Calculated properties

When the (20-1) surface of Nb6O [C2/m] is calculated with r²SCAN, the WF is 3.80 eV. When trigonal BaAl₂Si₂ [P3̄m1] is calculated with r²SCAN, the average Ba Bader charge is 1.24 e, the average Al Bader charge is 1.77 e and the average Si Bader charge is -2.39 e. We ran r²SCAN+rVV10 on hexagonal IrSb [P6₃/mmc] and found that its volume per atom is 19.4 Å3/atom. When orthorhombic Tl₃Cd₂I₇ [Pbam] is calculated with r²SCAN+rVV10, the electron occupation of the 6s subshell per thallium atom is 2.0, the DOS-weighted average of E − E_VBM over occupied Tl 6s states is -4.04 eV, the electron occupation of the 6p subshell per thallium atom is 1.0, the electron occupation of the 4d subshell per cadmium atom is 10, the DOS-weighted average of E − E_VBM over occupied Cd 4d states is -8.23 eV and the electron occupation of the 5p subshell per iodine atom is 5.4.